Simulation summary

## NdRh2Pt3 (Cmmm)
PBEsol results
remark: another spin order may be lower
total spin moment: 2.93 μB per formula unit